First-principles data

CsNiRuBr6 (space group P312, trigonal) by r2SCAN+U+rVV10 => Cs 5p orbital occupancy per atom 6.0, VBM-referenced center of mass of the occupied Cs 5p partial DOS -8.10 eV, Ni 3d orbital occupancy per atom 8.3, VBM-referenced center of mass of the occupied Ni 3d partial DOS -4.20 eV, Ru 4d orbital occupancy per atom 6.8, VBM-referenced center of mass of the occupied Ru 4d partial DOS -2.10 eV
Pb3TeO4I2 (space group Amm2, orthorhombic) by r2SCAN => Te 5p orbital occupancy per atom 2.0, VBM-referenced center of mass of the occupied Te 5p partial DOS -4.51 eV, I 5p orbital occupancy per atom 5.4, VBM-referenced center of mass of the occupied I 5p partial DOS -1.28 eV, O 2p orbital occupancy per atom 4.9, VBM-referenced center of mass of the occupied O 2p partial DOS -3.06 eV
Pd5Pt6Bi (space group Immm, orthorhombic) by r2SCAN => Bi 6p orbital occupancy per atom 2.9, occupied Bi 6p band center relative to the Fermi level -5.08 eV
Ba2Y3Sn4 (space group P21/c) by r2SCAN => Sn 5p orbital occupancy per atom 3.5, occupied Sn 5p band center relative to the Fermi level -1.88 eV
PtAu2F6 (space group P21/c) by r2SCAN+rVV10 => Pt 5d orbital occupancy per atom 7.4, VBM-referenced center of mass of the occupied Pt 5d partial DOS -4.72 eV, Au 5d orbital occupancy per atom 9.6, VBM-referenced center of mass of the occupied Au 5d partial DOS -2.34 eV, F 2p orbital occupancy per atom 5.5, VBM-referenced center of mass of the occupied F 2p partial DOS -5.43 eV
Rh2IrAl (space group I4/mmm, tetragonal) by r2SCAN => Rh 4d orbital occupancy per atom 8.3, occupied Rh 4d band center relative to the Fermi level -3.21 eV, Ir 5d orbital occupancy per atom 7.9, occupied Ir 5d band center relative to the Fermi level -3.56 eV, Al 3p orbital occupancy per atom 2.1, occupied Al 3p band center relative to the Fermi level -4.49 eV
C11H14OS (space group P-1, triclinic) by r2SCAN+rVV10 => S 3p orbital occupancy per atom 4.0, VBM-referenced center of mass of the occupied S 3p partial DOS -3.00 eV
ScHfPtCu (space group F-43m, cubic) by r2SCAN => Cu 3d orbital occupancy per atom 9.7, occupied Cu 3d band center relative to the Fermi level -3.37 eV
SrGa (space group P-1, triclinic) by r2SCAN => Ga 4s orbital occupancy per atom 1.4, occupied Ga 4s band center relative to the Fermi level -5.85 eV, Ga 4p orbital occupancy per atom 2.8, occupied Ga 4p band center relative to the Fermi level -1.72 eV
Ba2RhCuSb2 (space group P-6m2, hexagonal) by r2SCAN+rVV10 => Ba 5p orbital occupancy per atom 6.0, occupied Ba 5p band center relative to the Fermi level -13.51 eV, Rh 4d orbital occupancy per atom 8.6, occupied Rh 4d band center relative to the Fermi level -1.83 eV, Cu 3d orbital occupancy per atom 9.8, occupied Cu 3d band center relative to the Fermi level -2.76 eV
La5Ga2Sn5 (space group C2/m) by r2SCAN => Ga 4p orbital occupancy per atom 2.1, occupied Ga 4p band center relative to the Fermi level -2.77 eV, Sn 5s orbital occupancy per atom 1.3, occupied Sn 5s band center relative to the Fermi level -7.23 eV, Sn 5p orbital occupancy per atom 2.7, occupied Sn 5p band center relative to the Fermi level -2.04 eV
Ca2RuGe2 (space group C2/m, monoclinic) by r2SCAN => Ru 4d orbital occupancy per atom 7.7, occupied Ru 4d band center relative to the Fermi level -2.12 eV, Ge 4s orbital occupancy per atom 1.6, occupied Ge 4s band center relative to the Fermi level -8.57 eV, Ge 4p orbital occupancy per atom 3.3, occupied Ge 4p band center relative to the Fermi level -2.52 eV
PtRuO4 (space group P21/c, monoclinic) by r2SCAN => Pt 5d orbital occupancy per atom 7.6, VBM-referenced center of mass of the occupied Pt 5d partial DOS -4.56 eV, Ru 4d orbital occupancy per atom 5.9, VBM-referenced center of mass of the occupied Ru 4d partial DOS -3.35 eV, O 2p orbital occupancy per atom 4.8, VBM-referenced center of mass of the occupied O 2p partial DOS -4.84 eV
Ba2Cu3ZnF14 (space group C2/c, monoclinic) by r2SCAN => F 2p orbital occupancy per atom 5.7, VBM-referenced center of mass of the occupied F 2p partial DOS -3.59 eV
UPtGe (space group Pnma) by r2SCAN => U 6d orbital occupancy per atom 2.6, occupied U 6d band center relative to the Fermi level -3.45 eV, U 5f orbital occupancy per atom 3.0, occupied U 5f band center relative to the Fermi level -0.79 eV, Pt 5d orbital occupancy per atom 8.8, occupied Pt 5d band center relative to the Fermi level -4.07 eV
RbTlMoO4 (space group P21/m, monoclinic) by r2SCAN => Mo 4d orbital occupancy per atom 3.5, VBM-referenced center of mass of the occupied Mo 4d partial DOS -4.02 eV, O 2p orbital occupancy per atom 4.8, VBM-referenced center of mass of the occupied O 2p partial DOS -2.36 eV
BaAg8Al4 (space group I4/mmm, tetragonal) by r2SCAN => Ba 5p orbital occupancy per atom 6.0, occupied Ba 5p band center relative to the Fermi level -13.28 eV, Ag 4d orbital occupancy per atom 9.8, occupied Ag 4d band center relative to the Fermi level -5.18 eV, Al 3p orbital occupancy per atom 2.8, occupied Al 3p band center relative to the Fermi level -3.22 eV
Y4CrGa12 (space group Im-3m, cubic) by r2SCAN => Y 4d orbital occupancy per atom 2.3, occupied Y 4d band center relative to the Fermi level -2.61 eV, Cr 3d orbital occupancy per atom 5.0, occupied Cr 3d band center relative to the Fermi level -1.99 eV, Ga 4s orbital occupancy per atom 1.1, occupied Ga 4s band center relative to the Fermi level -6.28 eV
LiTlHfF6 (space group P-31c, trigonal) by r2SCAN => Tl 6s orbital occupancy per atom 1.9, VBM-referenced center of mass of the occupied Tl 6s partial DOS -1.21 eV, Tl 6p orbital occupancy per atom 0.3, VBM-referenced center of mass of the occupied Tl 6p partial DOS -3.08 eV, Hf 5d orbital occupancy per atom 1.5, VBM-referenced center of mass of the occupied Hf 5d partial DOS -3.80 eV
TiWC2 (space group R-3m, rhombohedral) by r2SCAN => Ti 3d orbital occupancy per atom 2.7, occupied Ti 3d band center relative to the Fermi level -4.17 eV, W 5d orbital occupancy per atom 4.6, C 2p orbital occupancy per atom 3.4, occupied C 2p band center relative to the Fermi level -4.80 eV
Sc2FeGa (space group P4/mmm, tetragonal) by r2SCAN => Ga 4p orbital occupancy per atom 2.5, occupied Ga 4p band center relative to the Fermi level -2.22 eV
Cs8As2Se (space group Immm, orthorhombic) by r2SCAN+rVV10 => Cs 5p orbital occupancy per atom 5.9, VBM-referenced center of mass of the occupied Cs 5p partial DOS -10.10 eV, As 4s orbital occupancy per atom 1.8, VBM-referenced center of mass of the occupied As 4s partial DOS -8.29 eV, As 4p orbital occupancy per atom 4.8, VBM-referenced center of mass of the occupied As 4p partial DOS -0.35 eV
TiTa2AlC2 (space group P63/mmc, hexagonal) by r2SCAN => Ti 3d orbital occupancy per atom 2.8, occupied Ti 3d band center relative to the Fermi level -3.56 eV, Ta 5d orbital occupancy per atom 3.9, occupied Ta 5d band center relative to the Fermi level -3.42 eV, Al 3p orbital occupancy per atom 2.2, occupied Al 3p band center relative to the Fermi level -3.36 eV
PtCuIn4 (space group P4/mmm, tetragonal) by r2SCAN => In 5p orbital occupancy per atom 2.0, occupied In 5p band center relative to the Fermi level -3.45 eV